DFT results

r2SCAN+U gives PbCuF$_5$ in P$\bar{1}$ a maximum spin moment within an atomic sphere of 0.77 Bohr magnetons.
r²SCAN gives PbVTeO$_6$ in P$\bar{3}$1c a maximum spin moment within an atomic sphere of 0.78 Bohr magnetons.